Simulation summary

Ti₂IrPd (space group P4/mmm, No. 123) by r²SCAN -> energy above the convex hull 56 meV/atom, cohesion energy 5.87 eV/atom, total DOS at the Fermi energy 0.86 per eV per atom, unrenormalized Sommerfeld coefficient γ0 8.08 mJ/(mol K²), D_calc 10.85 g cm⁻³, E_form (SOC) -0.715 eV/atom
ZrNiPtZn (space group I-4m2) by r²SCAN -> energy above the convex hull 71 meV/atom, cohesion energy 5.04 eV/atom, total DOS at the Fermi energy 0.35 per eV per atom, unrenormalized Sommerfeld coefficient γ0 3.32 mJ/(mol K²), D_calc 11.24 g cm⁻³, E_form (SOC) -0.658 eV/atom
MnPd6In (space group P4/mmm) by r²SCAN -> energy above the convex hull 20 meV/atom, cohesion energy 4.19 eV/atom, total DOS at the Fermi energy 0.79 per eV per atom, unrenormalized Sommerfeld coefficient γ0 14.80 mJ/(mol K²), D_calc 10.9 g cm⁻³
BaZnSnSb₂ (space group Cmc2₁, No. 36) by r2SCAN+rVV10 -> energy above the convex hull 74 meV/atom, cohesion energy 3.12 eV/atom, total DOS at the Fermi energy 0.08 per eV per atom, unrenormalized Sommerfeld coefficient γ0 0.95 mJ/(mol K²), D_calc 6.03 g cm⁻³, E_form (SOC) -0.530 eV/atom
Zr₆NiSb₂ (space group P-62m, No. 189) by r²SCAN -> energy above the convex hull 0.0 meV/atom, cohesion energy 5.53 eV/atom, total DOS at the Fermi energy 0.73 per eV per atom, unrenormalized Sommerfeld coefficient γ0 15.57 mJ/(mol K²), D_calc 7.34 g cm⁻³, E_form (SOC) -0.653 eV/atom
CaNi₂AgZn₂ (space group P-3m1, No. 164), lattice fixed to that of CaAu₂AgZn₂ by PBEsol+DMFT -> Sommerfeld constant 10.482 mJ/(mol K²)
BaCuTiS3 (space group Cmcm) by r²SCAN -> S_vib(50 K) 18.6 J/(mol K), S_vib(100 K) 61.2 J/(mol K), S_vib(200 K) 136.8 J/(mol K), S_vib(298 K) 189.6 J/(mol K), S_vib(600 K) 289.8 J/(mol K), S_vib(1000 K) 365.4 J/(mol K)
LaCrSbO₆ (space group Cc, No. 9) by r2SCAN+U -> heat capacity at 50 K and constant volume 27.9 J/(mol K), heat capacity at 100 K and constant volume 67.5 J/(mol K), heat capacity at 200 K and constant volume 130.5 J/(mol K), heat capacity at 298 K and constant volume 167.4 J/(mol K), heat capacity at 600 K and constant volume 207.0 J/(mol K), heat capacity at 1000 K and constant volume 217.8 J/(mol K)
Ni₁₂GaSn₃ (space group P4/mmm, No. 123) by r²SCAN -> energy above the convex hull 8 meV/atom, cohesion energy 4.44 eV/atom, total DOS at the Fermi energy 0.51 per eV per atom, unrenormalized Sommerfeld coefficient γ0 19.4 mJ/(mol K²), D_calc 9.63 g cm⁻³, E_form (SOC) -0.162 eV/atom
luzonite-type In₃GaAs₄ (space group P-43m, No. 215) by r2SCAN+rVV10 -> heat capacity at 50 K and constant volume 68.8 J/(mol K), heat capacity at 100 K and constant volume 132.0 J/(mol K), heat capacity at 200 K and constant volume 176.8 J/(mol K), heat capacity at 298 K and constant volume 188.8 J/(mol K), heat capacity at 600 K and constant volume 196.8 J/(mol K), heat capacity at 1000 K and constant volume 198.4 J/(mol K)
MnCoGe (space group P3m1, No. 156) by r²SCAN -> energy above the convex hull 66 meV/atom, cohesion energy 4.12 eV/atom, total DOS at the Fermi energy 0.35 per eV per atom, unrenormalized Sommerfeld coefficient γ0 2.49 mJ/(mol K²), D_calc 8.05 g cm⁻³
NaCa3AlAs2Se2 (space group P2/m) by r2SCAN+rVV10, harmonic, at constant volume -> molar heat capacity at constant volume at 298 K (harmonic, r²SCAN) 210.6 J/(mol K)
Sr₂Rh₃AuSn₄ (space group P-4m2, No. 115) by r²SCAN -> energy above the convex hull 61 meV/atom, cohesion energy 4.26 eV/atom, total DOS at the Fermi energy 0.57 per eV per atom, unrenormalized Sommerfeld coefficient γ0 13.3 mJ/(mol K²), D_calc 8.37 g cm⁻³, E_form (SOC) -0.623 eV/atom
Y2NiCu (space group P21/m) by r²SCAN -> energy above the convex hull 0.0 meV/atom, cohesion energy 4.51 eV/atom, total DOS at the Fermi energy 0.61 per eV per atom, unrenormalized Sommerfeld coefficient γ0 5.80 mJ/(mol K²), D_calc 6.01 g cm⁻³
Ti₂Nb₂CoAl₇ (space group Imm2, No. 44) by PBEsol+DMFT -> Sommerfeld constant 27.35 mJ/(mol K²)
EuCu(CO₃)₂ (space group C2/c, No. 15) by r2SCAN+U -> energy above the convex hull 0.0 meV/atom, total DOS at the Fermi energy 0.69 per eV per atom, unrenormalized Sommerfeld coefficient γ0 16.4 mJ/(mol K²), D_calc 4.95 g cm⁻³
Mn₃Pd₁₂Ge (space group P4/mmm, No. 123) by r²SCAN -> energy above the convex hull 29 meV/atom, cohesion energy 4.28 eV/atom, total DOS at the Fermi energy 0.77 per eV per atom, unrenormalized Sommerfeld coefficient γ0 29.1 mJ/(mol K²), D_calc 10.6 g cm⁻³
LiCa2RuO6 (space group P21/c) by r²SCAN -> energy above the convex hull 43 meV/atom, cohesion energy 4.97 eV/atom, total DOS at the Fermi energy 0.39 per eV per atom, unrenormalized Sommerfeld coefficient γ0 9.1 mJ/(mol K²), D_calc 4.21 g cm⁻³
Ba3Au8Sn3 (space group C2/m) by r²SCAN -> energy above the convex hull 32 meV/atom, cohesion energy 3.69 eV/atom, total DOS at the Fermi energy 0.41 per eV per atom, unrenormalized Sommerfeld coefficient γ0 13.6 mJ/(mol K²), D_calc 11 g cm⁻³, E_form (SOC) -0.592 eV/atom
melt-quenched amorphous In₀.₇₁Ga₀.₂₃Sn₀.₀₆O₁.₅₃ by r2SCAN+rVV10 (remark: a learned potential made the glass) -> vibrational contribution to the entropy at 300 K 2.61 k_B per atom, zero-point energy per atom 62.9 meV/atom
Ag₂SnTe₂Se (space group Cmc2₁, No. 36) by r2SCAN+rVV10 -> heat capacity at 50 K and constant volume 79.2 J/(mol K), heat capacity at 100 K and constant volume 120.6 J/(mol K), heat capacity at 200 K and constant volume 141.0 J/(mol K), heat capacity at 298 K and constant volume 145.8 J/(mol K), heat capacity at 600 K and constant volume 148.8 J/(mol K), heat capacity at 1000 K and constant volume 149.4 J/(mol K)
V₂CAs₂ (space group R-3m, No. 166), 2D sheet, 2-layer by PBEsol+DMFT -> Sommerfeld constant 9.945 mJ/(mol K²)
Li2Hg2In (space group P4/mbm) by r²SCAN -> energy above the convex hull 9 meV/atom, cohesion energy 1.61 eV/atom, total DOS at the Fermi energy 0.32 per eV per atom, unrenormalized Sommerfeld coefficient γ0 3.75 mJ/(mol K²), D_calc 8.80 g cm⁻³, E_form (SOC) -0.350 eV/atom
Sr₂RhIr₃Ge₄ (space group P-4m2, No. 115) by r²SCAN -> energy above the convex hull 62 meV/atom, cohesion energy 5.29 eV/atom, total DOS at the Fermi energy 0.44 per eV per atom, unrenormalized Sommerfeld coefficient γ0 10.4 mJ/(mol K²), D_calc 10.12 g cm⁻³, E_form (SOC) -0.684 eV/atom